Q: What does r²SCAN+rVV10 give for C5H9Cl4FeN2 (space group P2_1)?
A: The cell volume (Z = 2) is 547.3 Å³.

Task: estimate the PBEsol result for V5W2Cr (space group I4/mmm).
Answer: cell volume (16 atoms) 213.5 Å³

Task: estimate the MACE-MPA-0+D3(BJ) (machine-learned potential) result for ordered Zn0.5Cd0.5Bi2O6 (space group Pm).
Answer: cell volume 254.3 Å³ and number of atoms in the cell 18

Task: estimate the r²SCAN+rVV10 result for Ac2MgNpS6 (space group P2_1/c).
Answer: cell volume 498.0 Å³ and number of formula units Z 2

Q: What does LDA give for chalcopyrite CuBSe2 (space group I-42d)?
A: The cell volume (16 atoms) is 257.5 Å³.

Task: estimate the rev-vdW-DF2 result for α-BeCl2 (space group Ibam).
Answer: cell volume 262.6 Å³ and number of atoms in the cell 12

Task: estimate the PBEsol result for YGa3 (space group Pm-3m).
Answer: cell volume 74.40 Å³ and number of formula units Z 1

Q: What does HISS+SOC give for La3AgAl3Ge2 (space group P-62m)?
A: The cell volume is 209.0 Å³, the number of atoms in the cell is 9 and the volume per atom is 23.22 Å³.